r2SCAN gives Cs2SnTe5 (No. 140) a density of 5.12 g/cm³, an energy above competing phases of 1 meV/atom and a cohesive energy of 2.68 eV/atom.

Measurements on Sb4O5Cl2 (P21/c) find a density of 5.01 g/cm³. r2SCAN+rVV10 gives Sb4O5Cl2 (No. 14) a density of 4.98 g/cm³, an energy above competing phases of -5 meV/atom and a cohesive energy of 3.95 eV/atom.

r2SCAN gives MnFe4Al3 (No. 123) a density of 5.82 g/cm³, an energy above competing phases of 76 meV/atom, a cohesive energy of 4.26 eV/atom and a states at Fermi level of 0.39 per eV per atom.

r2SCAN+rVV10 gives amorphous Hf0.3333O0.6667 (remark: a learned potential made the glass) a density of 9.64 g/cm³.

r2SCAN gives Y3Ag3Zn2 (No. 189) a density of 6.80 g/cm³.

In experiments on Pt2Si (I4/mmm), the density is 16.268 g/cm³ (X-ray). PBEsol predicts that tetragonal diplatinum silicide has a density of 15.14 g/cm³, an energy above competing phases of -75 meV/atom and a states at Fermi level of 0.25 per eV per atom.

r2SCAN gives CaRh5As3 (No. 63) a density of 8.42 g/cm³, an energy above competing phases of 130 meV/atom, a cohesive energy of 4.83 eV/atom and a states at Fermi level of 0.42 per eV per atom.

r2SCAN gives Zr3SiC2 (No. 194) a density of 5.93 g/cm³, an energy above competing phases of 76 meV/atom, a cohesive energy of 7.08 eV/atom and a states at Fermi level of 0.28 per eV per atom.

r2SCAN+rVV10 gives amorphous Al2O3-SiO2-K2O (37.4 mol% SiO2 and 16.3 mol% K2O, balance Al2O3) (remark: a learned potential made the glass) a density of 2.510 g/cm³, a Young's modulus of 69.485 GPa, a mean coordination of the cations of 4.739, a mean bond length of 2.085 Å and a formation energy of -3.027 eV/atom.

r2SCAN gives Ta9Fe21Al10 (No. 129) a density of 10.13 g/cm³, an energy above competing phases of 14 meV/atom, a cohesive energy of 5.40 eV/atom and a states at Fermi level of 0.09 per eV per atom.

r2SCAN+rVV10 gives amorphous Ta2O5-ZrO2-GeO2 (25 mol% Ta2O5 and 25 mol% GeO2, balance ZrO2) (remark: a learned potential made the glass) a density of 6.28 g/cm³.

r2SCAN predicts that NaCrTiS4 (No. 8) has a density of 2.92 g/cm³.